DFT results

r²SCAN+U predicts that LiNi2CrO4 (Imma) has a magnetic moment of 0.88 μB per atom.
r²SCAN+rVV10 predicts that TlInBr2 (R-3m) has a magnetic moment of 0.00 μB per atom.
r2SCAN predicts that LiSnAs (R3m) has a magnetic moment of 0.00 μB per atom.
r2SCAN gives HfGaAl (Imma) a magnetic moment of 0.00 μB per atom.
r²SCAN+rVV10 predicts that orthorhombic Sb2Se3 (Pnma) has a magnetic moment of 0.00 μB per atom.
r2SCAN predicts that CsMnTe2 (I-4m2) has a magnetic moment of 1.00 μB per atom.
r2SCAN predicts that niobium monoxide (Pm-3m) has a magnetic moment of 0.00 μB per atom.
r2SCAN gives U3Rh2CuZn3H2 (P-62m) a magnetic moment of 0.00 μB per atom.